Simulation summary

Q: What does r2SCAN give for cadmium metasilicate (No. 15)?
A: The net magnetic moment is 0.00 μB/formula unit.

Q: What does r2SCANh give for ReIn₇Ga₂₄P₃₂ (No. 215)?
A: The net magnetic moment is 0.00 μB/formula unit.

Task: estimate the LDA result for Sr₂Fe₂OSe₂F₂ (No. 139) (remark: other calculations of this phase find no net moment).
Answer: net magnetic moment 7.99 μB/formula unit

Q: What does r2SCAN give for ZrSnTe₄ (No. 36)?
A: The net magnetic moment is 0.00 μB/formula unit.